Calculated properties

La4MgSi3O13 [P63] was studied in r2SCAN+SOC, where its spin-splitting energy ΔE (VB) equals 0.00 meV and its conduction band spin-splitting energy equals 0.00 meV.